- AuY<sub>2</sub>Ge [P2<sub>1</sub>/m, no. 11]: DFT-r2SCAN colour CIELAB (L*) 75, colour CIELAB (a*) -1, colour CIELAB (b*) 7, colour CIELAB (C*) 7